crystal; symmetry; case; theory; remark; result; measured
NiSO4; Pmn21; -; DFT-HSE06; -; calculated smallest direct band-gap energy Eg,dir 5.38 eV; -
Cr5Ge3; I4/mcm; -; DFT-r2SCAN; -; cell volume per atom 14.7 Å³ per atom; -
NaCaCeBr6; P-31c; -; r2SCAN+U; -; "electron occupation of the 5d subshell per cerium atom 1.6; electron occupation of the 4f subshell per cerium atom 1.2; barycentre of the filled part of the Ce 4f band referenced to the valence band edge Ev -0.13 eV; electron occupation of the 4p subshell per bromine atom 5.5; barycentre of the filled part of the Br 4p band referenced to the valence band edge Ev -2.32 eV"; -
La6Bi2TeSe3; C2/m; -; r2SCAN+rVV10; -; "La-5d N(EF) per eV per La atom 0.62; La-4f N(EF) per eV per La atom 0.14; Bi-6s N(EF) per eV per Bi atom 0.002; Bi-6p N(EF) per eV per Bi atom 0.11; Te-5s N(EF) per eV per Te atom 0.002; Te-5p N(EF) per eV per Te atom 0.055"; -
zinc orthostannate (Zn2SnO4); I-42d; -; r2SCAN+rVV10; -; "ρ 6.17 g cm⁻³; decomposition energy (negative if stable) 150 meV atom⁻¹; cohesive energy (E_coh) 4.24 eV per atom"; Zn2SnO4 (spinel, Fd-3m): density 6.393 g/cm³ (X-ray density)
C4H10CuIN2; C2/m; -; DFT-HSE06; -; calculated monolayer bandgap Eg 3.35 eV; -
Ni15In4Si; P4/mmm; -; DFT-r2SCAN; -; enthalpy of formation -0.11 eV per atom; -
Pd9Au2In; P4/mmm; -; DFT-r2SCAN; -; "C11 203 GPa; C12 155 GPa; C13 157 GPa; C33 205 GPa; C44 69.3 GPa; C66 66.2 GPa"; -
NaBa4Y2B8O18Cl3; P42nm; -; DFT-r2SCAN; -; calculated smallest direct band-gap energy Eg,dir 4.72 eV; -
CoC4O4·4H2O; C2/c; -; r2SCAN+U+rVV10; -; "energy above hull (E_hull) 148 meV atom⁻¹; ρ 2.12 g cm⁻³"; -
Pu4BiAs3; Pm-3m; -; DFT-HSE06; -; calculated energy gap 0.00 eV; -
Na3Y2CrO6; C2/m; -; r2SCAN+U shifted to the HSE06 gap; -; "refractive index at 589 nm normal to the ab plane 1.79; na(589 nm) 1.89; n (E ∥ b, λ = 589 nm) 1.89"; -
CuAlSe2 (110) [I-42d] grown on Ge (110) [Fd-3m]; -; -; r2SCAN+rVV10 with HSE06 band edges; not checked against measurements; "valence band discontinuity ΔEv (positive if higher in CuAlSe2) -1.34 eV; conduction band discontinuity ΔEc (positive if higher in CuAlSe2) 0.29 eV"; -
La3RuPd2; Cmmm; -; DFT-r2SCAN; -; calculated energy gap 0.00 eV; -
Ba2SrFe2O6; I4/mmm; -; r2SCAN+U; -; "vib. free energy (50 K) 51 meV atom⁻¹; vib. free energy (100 K) 49 meV atom⁻¹; vib. free energy (200 K) 37 meV atom⁻¹; vib. free energy (298 K) 16 meV atom⁻¹; vib. free energy (600 K) -86 meV atom⁻¹; vib. free energy (1000 K) -280 meV atom⁻¹"; -
ScSi; Pnma; -; DFT-r2SCAN; -; energy below which phonons contribute half of the electrical resistivity at 77 K 23 meV; -
Hg2Be2S3Te; Cm; -; DFT-r2SCAN; -; average distance from the Be site to its 4 nearest neighbors 2.297 Å; -
SrAs2O6(10-10) surface; P-31m; terminated by a half-occupied layer of SrO2 over As; DFT-r2SCAN; -; "vertical relaxation of surface oxygen (negative towards the centre of the slab) 0.00 Å; vertical relaxation of surface strontium (negative towards the centre of the slab) -0.09 Å"; -
VMo4; C2/m; -; DFT-r2SCAN; -; "C11 393 GPa; C12 184 GPa; C13 202 GPa; C22 401 GPa; C23 190 GPa; C33 386 GPa"; -
Cu3ZnV4O14; P1; -; DFT-r2SCAN; -; enthalpy of formation -1.98 eV per atom; -
Fe2(HPO3)3; P63/m; at 600 K; r2SCAN+U; -; ρc_v 2.70 MJ/(m³ K); -
SeO2Cl2; Fdd2; at 8 GPa; BLYP+D3(BJ); doubtful: it relaxed to a cell whose proportions differ from the given one's by over 8%; cell volume per atom 16.9 Å³ per atom; -
L12 NiPt3; Pm-3m; -; r2SCAN + SOC; -; orbital contribution to the Ni magnetic moment with spins oriented along the a axis -0.013 μ_B; -
beta-trilithium phosphate; -; -1% uniaxial strain along [100]; G0W0+BSE; -; "ground-state direct-exciton binding energy 1.341 eV; n(589 nm) with excitonic effects 1.606"; unstrained Li3PO4 (lithiophosphate, Pmn21): refractive index 1.55 (at 589 nm, least principal value)
FeInZr2AsO5; P21/c; double counting: following, bands: r2scan, kelvin: 600; r2SCAN+DMFT at 600 K; -; spectral weight on magnetic ions normalised to the total at the poorer edge of the DMFT energy gap, assigned 0 if there is no gap or a broad band sets it 0.00 %; -
SrOsFeSe6; P-31m; -; DFT-HSE06; "not the ground state; doubtful: the cells may differ in a second way, such as a distortion that only some of them made, so their differences needn't come from the stated change"; largest local spin magnetic moment μ_spin 2.967 μ_B; -
monoclinic CaGe2O5(1 1 0) surface; -; terminated by O over CaGeO, from the bulk band edges; DFT-r2SCAN; -; surface IP 7.79 eV; -
Cs2SiF6; Fm-3m; -; HSE06+BSE; -; "ground-state direct-exciton binding energy 1.666 eV; n(589 nm) with excitonic effects 1.487"; refractive index 1.391 (cubic, at 589 nm)
AlGaAs2 (112) [P-4m2] [zincblende (110)] grown on InGaAs2 (112) [P-4m2] [zincblende (110)], lattice match 2; -; -; DFT-HSE06; not checked against measurements; "valence band discontinuity ΔEv (positive if higher in AlGaAs2) -0.40 eV; conduction band discontinuity ΔEc (positive if higher in AlGaAs2) 0.77 eV"; -
CaCoB14; Imma; -; DFT-r2SCAN; -; "antiferromagnetic ordering temperature 327 K; mean-field estimate of the ordering temperature 644 K; asymptotic Curie temperature -767 K; spin-wave bandwidth 130 meV; maximum magnon propagation speed 64 km s⁻¹; lowest spin-wave speed c_min 33 km s⁻¹"; -
Zn2GeTe4; I-42m; -1.5% uniaxial strain along [100]; r2SCAN+D3(BJ)-ATM; -; calculated lowest direct bandgap 1.315 eV; -
Sn2Ge3SiN8; R3m; +1.5% uniaxial strain along [0001]; DFT-PBEsol; -; "E_strain 2.961 meV atom⁻¹; uniaxial stress σ (positive in tension) 5.772 GPa"; -